According to r2SCAN meta-GGA, Ag2Au3Zn2 [C2/m] has a mean atoms-in-molecules (AIM) basin volume for Ag of 16.2 Å3, a mean atoms-in-molecules (AIM) basin volume for Au of 19.3 Å3 and a mean atoms-in-molecules (AIM) basin volume for Zn of 12.5 Å3.
According to r2SCAN meta-GGA, Cu2MnS3 [Fdd2] has a mean atoms-in-molecules (AIM) basin volume for Cu of 13.0 Å3, a mean atoms-in-molecules (AIM) basin volume for Mn of 12.4 Å3 and a mean atoms-in-molecules (AIM) basin volume for S of 23.6 Å3.
According to r2SCAN meta-GGA, Mg2Ga3 [P4/mbm] has a mean atoms-in-molecules (AIM) basin volume for Mg of 7.2 Å3 and a mean atoms-in-molecules (AIM) basin volume for Ga of 26.8 Å3.
At the r2SCAN meta-GGA level, Ca2Rh4Sb3As [P-4m2] shows a mean atoms-in-molecules (AIM) basin volume for Ca of 14.3 Å3, a mean atoms-in-molecules (AIM) basin volume for Rh of 21.6 Å3, a mean atoms-in-molecules (AIM) basin volume for Sb of 23.4 Å3 and a mean atoms-in-molecules (AIM) basin volume for As of 20.0 Å3.
According to r2SCAN meta-GGA, Ti₂Ni₃Sn₂ [R3m, no. 160] has a mean atoms-in-molecules (AIM) basin volume for Ti of 10.7 Å3, a mean atoms-in-molecules (AIM) basin volume for Ni of 14.8 Å3 and a mean atoms-in-molecules (AIM) basin volume for Sn of 20.8 Å3.
At the r2SCAN meta-GGA level, Ba₄ONF₂ [P2/m, no. 10] shows a mean atoms-in-molecules (AIM) basin volume for Ba of 27.0 Å3, a mean atoms-in-molecules (AIM) basin volume for O of 16.7 Å3, a mean atoms-in-molecules (AIM) basin volume for N of 19.6 Å3 and a mean atoms-in-molecules (AIM) basin volume for F of 15.6 Å3.
According to r2SCAN meta-GGA, Ba₂PoO₄ [I4/mmm, no. 139] has a mean atoms-in-molecules (AIM) basin volume for Ba of 25.6 Å3, a mean atoms-in-molecules (AIM) basin volume for Po of 14.8 Å3 and a mean atoms-in-molecules (AIM) basin volume for O of 16.3 Å3.
At the r2SCAN meta-GGA level, Ba₄CoI₂O₁₂ [R3̄m, no. 166] shows a mean atoms-in-molecules (AIM) basin volume for Ba of 21.7 Å3, a mean atoms-in-molecules (AIM) basin volume for Co of 9.3 Å3, a mean atoms-in-molecules (AIM) basin volume for I of 8.4 Å3 and a mean atoms-in-molecules (AIM) basin volume for O of 13.0 Å3.
At the r2SCAN meta-GGA level, Na₅Li₃Br₈ [R3̄m, no. 166] shows a mean atoms-in-molecules (AIM) basin volume for Na of 9.4 Å3, a mean atoms-in-molecules (AIM) basin volume for Li of 4.2 Å3 and a mean atoms-in-molecules (AIM) basin volume for Br of 40.9 Å3.
At the r2SCAN+U+rVV10 level, Sr₃Fe₂O₅Br₂ [I4/mmm, no. 139] shows a mean atoms-in-molecules (AIM) basin volume for Sr of 16.5 Å3, a mean atoms-in-molecules (AIM) basin volume for Fe of 8.1 Å3, a mean atoms-in-molecules (AIM) basin volume for O of 13.2 Å3 and a mean atoms-in-molecules (AIM) basin volume for Br of 33.4 Å3.
According to r2SCAN meta-GGA, MgNb₂Ir₂ [P4/mbm, no. 127] has a mean atoms-in-molecules (AIM) basin volume for Mg of 7.0 Å3, a mean atoms-in-molecules (AIM) basin volume for Nb of 14.7 Å3 and a mean atoms-in-molecules (AIM) basin volume for Ir of 24.6 Å3.
At the r2SCAN+rVV10 level, KNaSnS3 [Cmcm] shows a mean atoms-in-molecules (AIM) basin volume for K of 22.3 Å3, a mean atoms-in-molecules (AIM) basin volume for Na of 9.0 Å3, a mean atoms-in-molecules (AIM) basin volume for Sn of 18.3 Å3 and a mean atoms-in-molecules (AIM) basin volume for S of 37.0 Å3.